Formula & Symmetry & Theory & Computed E$_{g}$,dir − E$_{g}$ (G0W0+SOC) [eV] \\
\hline
BaNb2O6 & Pmma & G₀W₀@r2SCAN (with r2SCAN's spin-orbit coupling added) & 0.62 \\